When C4Cl3CoO4Pb [R3] is calculated with HSE06+BSE, the excitation energy of the lowest-lying bright excitonic state is 2.422 eV.
We ran HSE06+BSE on Sr2PdPtO6 [P312] and found that its excitation energy of the lowest-lying bright excitonic state is 2.305 eV.
When layered LiCoO2 [R-3m] is calculated with HSE06+BSE, the excitation energy of the lowest-lying bright excitonic state is 3.819 eV.
We ran HSE06+BSE on delafossite AlCuO2 [R-3m] and found that its excitation energy of the lowest-lying bright excitonic state is 3.570 eV and its refractive index at λ = 589 nm from the Bethe–Salpeter equation is 2.470.